Simulation summary

According to HSE, an O monovacancy in Sr$_2$BiV$_3$O$_{11}$ [P$\bar{1}$] (site 2i at 0.47 0.66 0.41) (remark: further charges may be stable) has a (2+/+) CTL above the VBM of 2.38 eV and a (2+/+) CTL below the CBM of 1.66 eV.
According to r2SCAN+rVV10, Na$_2$CaCeBr$_8$ [P2/m] has an absolute value of eQV_zz/h at the calcium nucleus of 3.63 MHz and a highest zero-field quadrupole resonance frequency of the Ca nuclei of 0.771 MHz.
At the r2SCAN+rVV10 level, Fm-3m ZrN(100) on F-43m GaN(100) (remark: this method failed a lab check: work of separation) shows a W$_{sep}$ of 4.00 J/m².
At the r2SCAN+rVV10 shifted to the HSE06 gap level, SrPaCl$_6$ [C2/m] shows a refractive index n$_b$ at 589 nm of 1.68, a refractive index at 589 nm at 28° to the c axis of 1.71 and a RI at 589 nm (vibration direction 43° from a) of 1.72.
At the r²SCAN level, W2CoPt8 [C2/m] shows a resistivity–mean free path product along the worst axis of 18.6 ×10⁻¹⁶ Ω m² and a spin polarization of the current of 12 %.
At the WC level, CsCl-type ScRh shows a reflectance at 589 nm of 44.56 %, a RI at 589 nm of 1.982, an extinction coefficient at 589 nm of 2.325, a RI at 193 nm of 0.801 and an extinction coefficient at 193 nm of 2.623.
According to r2SCAN+rVV10 and r2SCAN, AgMgGaTe$_3$ [Cm] (remark: signs depend on the cell's orientation) has a piezoelectric polarisation per unit strain, e$_{11}$ of 0.10 C/m², a piezoelectric polarisation per unit strain, e$_{12}$ of -0.06 C/m², a piezoelectric polarisation per unit strain, e$_{13}$ of -0.02 C/m², a piezoelectric polarisation per unit strain, e$_{15}$ of 0.01 C/m², a piezoelectric polarisation per unit strain, e$_{24}$ of -0.03 C/m² and a piezoelectric polarisation per unit strain, e$_{26}$ of -0.04 C/m².
According to r²SCAN, Pd$_8$In$_2$As [Immm] has an enthalpy of formation of -0.45 eV/atom.
According to rVV10, I [P2/c] (+2% biaxial strain in the (001) plane) has an E$_{strain}$ of 1.079 meV per atom and a mean in-plane stress σ$_∥$ (positive = tensile) of 0.200 GPa.
According to r²SCAN, NaRu(CO$_3$)$_2$ [R$\bar{3}$] has an energy above the convex hull of 1 meV per atom, a cohesive energy of 5.42 eV/atom and a density ρ of 3.90 g/cm3.
At the Boltzmann equation in r2SCAN+rVV10 level, CsK2As [Fm-3m] (temperature: 300) shows an average frequency-normalised phonon linewidth at room temperature (Boltzmann transport, r2SCAN) of 13.33 %.
At the r²SCAN level, Tc$_5$Si$_3$ [I4/mcm] shows a per cent change in a-axis length for a unit-cell volume change of 1 per cent of 0.29 and a percentage lattice strain Δc/c at 1% volume dilatation of 0.41.
At the r2SCAN+rVV10 level, Sn$_2$O(C$_4$O$_4$)·H$_2$O [C2/m] shows a H–O nearest-neighbor distance of 0.99 Å, a C–O nearest-neighbor distance of 1.25 Å and a Sn–O nearest-neighbor distance of 2.07 Å.
At the MACE-MPA-0 (machine-learned potential) level, AgCNS [Pnnm] (+1.5% biaxial strain in the (001) plane) shows a minimum optical phonon frequency ω$_{min}$ at the Γ point (imaginary modes negative) of 16.83 cm^-1.
At the r²SCAN level, chalcopyrite NaPN$_2$ [I$\bar{4}$2d] shows a density ρ of 3.17 g/cm3, a signed distance to the hull of all other phases (positive above) of -210 meV per atom and a cohesive energy of 4.31 eV/atom.
According to r2SCAN+rVV10, Bi$_2$Se$_3$(0001) (R$\bar{3}$m) with a ZrNi$_3$(10$\bar{1}$0) (P6$_3$/mmc) overlayer (remark: this method failed a lab check: work of separation) has a W$_{sep}$ of 1.82 J/m².
At the GGA-PBEsol level, the NbWMo$_2$(110) surface [F$\bar{4}$3m] (6.7 Å film) shows a surface energy of 3.25 J/m².
At the HSE06+SOC level, BaAg$_2$SnSe$_3$S [P1] shows a thermopower S (undoped, T = 600 K) of -126 uV/K and a thermopower S (undoped, T = 900 K) of -52 uV/K.
At the r²SCAN level, Pd$_4$PtZn$_5$ [P4/mmm] shows a C11 of 268 GPa, a C12 of 100 GPa, a C13 of 145 GPa, a C33 of 200 GPa, a C44 of 86.8 GPa and a C66 of 58.9 GPa.
At the r²SCAN level, CaCu5-type YbNi$_5$ shows a plasma frequency ω$_p$ of 4.11 eV, an rms electron group velocity at E$_F$ of 2.24 ×10⁵ m/s, a ρλ of 9.70 ×10⁻¹⁶ Ω m², a minimum plasma frequency of 3.93 eV, a largest principal plasma frequency of 4.46 eV and an electrical resistivity times electron mean free path (ρ·λ) for transport along the best axis of 8.31 ×10⁻¹⁶ Ω m².
According to r²SCAN, ordered AuSb$_{0.5}$As$_{0.5}$ [R$\bar{3}$m] has a real permittivity ε′ at 633 nm of -24 and an absorptive part ε$_2$ of the complex permittivity for 633 nm light of 17.
At the HSE06+D3 level, CuPN2 [I-42d] shows an enthalpy of formation of -0.34 eV/atom.
At the r2SCAN+rVV10 with HSE06 band edges level, Si on Ga's site in Ga4SnSb2Se [I-42m] (in the growth that favours it most) (remark: further charges may be stable) shows a defect formation energy E^f for a mid-gap Fermi level of 1.06 eV.
At the r2SCAN+rVV10 level, NbSe$_2$Br$_2$ [C2/m] shows an electron effective mass of 0.86 m0.
According to r2SCAN with HSE06 band edges, Zr substituting for Y in CaFe2O4-type strontium yttrate (site 4c at 0.08 0.25 0.89) (remark: further charges may be stable) has a zero-phonon line for hole capture in charge state 0 of 4.78 eV, a structural relaxation energy after a defect of charge 0 captures a hole of 1.02 eV, a mean phonon energy ħω for hole capture at q = 0 of 63 meV, a lower limit of the Huang-Rhys parameter for hole capture at q = 0 of 16.0, a classical NMP hole-capture barrier (initial charge state 0) of 3.48 eV and an E$_{em}$ (radiative h⁺ capture, initial charge 0) of 3.76 eV.
According to r2SCAN+rVV10, Bi$_2$GeTe$_4$(0001) (R$\bar{3}$m) with a NbN(100) (Fm$\bar{3}$m) overlayer has a minimum interfacial distance of 3.07 Å.
At the r2SCAN+rVV10 level, the ordered HgGe$_{0.5}$Si$_{0.5}$As$_2$(110) surface [I$\bar{4}$] (terminated by half a plane of HgGe, with As beneath) shows a surface energy of 0.79 J/m².
According to r²SCAN, ordered Cs$_3$CuSiTe$_{3.5}$Se$_{0.5}$ [Pm] has a bulk modulus K of 12 GPa.
According to r²SCAN, SrS$_3$O$_9$ [P2$_1$] has an atomic volume of 14.7 Å3/atom.
According to GGA-PBEsol, V5InC2 [Immm] has an atomic volume of 11.8 Å3/atom.
According to revTPSS, Mn$_3$Al$_4$ [Immm] has an enthalpy of formation of -0.24 eV/atom.
At the r²SCAN level, AlB2BiO6 [No. 5] (at 300 K) shows a median speed of heat-carrying phonons along the lowest-κ direction of 1.4 km s⁻¹.